Crystal, Symmetry, Functional, Result
CoBeAl, P4/nmm, r2SCAN, unit cell volume (Z = 2) 63.48 Å³; volume per atom 10.58 Å³
MgTiS₂Cl₂, P3̄m1, rev-vdW-DF2, unit cell volume (6 atoms) 124.0 Å³
TlSe-type In₀.₅Ga₀.₅Se, I4/mcm, LDA, unit cell volume 377.1 Å³; number of atoms in the cell 16
AgInSn₂, R3m, r2SCAN, unit cell volume (hexagonal axes) 313.3 Å³; number of formula units Z 3
BaAlSiH, P3m1, r2SCAN+rVV10, unit cell volume (Z = 1) 83.88 Å³; volume per atom 20.97 Å³
Y₂CN₂O₂, P6₃/mmc, WC, unit cell volume 190.4 Å³; number of formula units Z 2; volume per atom 13.60 Å³
WPt, Pmma, LDA, unit cell volume (Z = 2) 58.98 Å³
pyrite-type rhodium ditelluride, -, r2SCAN, unit cell volume (Z = 4) 274.6 Å³
TlAlSe₂, I4/mcm, HSE06, unit cell volume 427.9 Å³; number of atoms in the cell 16; volume per atom 26.74 Å³
BaRh₂Si₂, I4/mmm, r2SCAN, unit cell volume 206.2 Å³; number of atoms in the cell 10
Sn2S3Se, P3m1, MACE-MPA-0+D3(BJ) (machine-learned potential), unit cell volume 140.0 Å³; number of formula units Z 1; volume per atom 23.33 Å³
Ti₆NbAlC₄, P6̄m2, HISS, unit cell volume (Z = 1) 150.8 Å³; volume per atom 12.57 Å³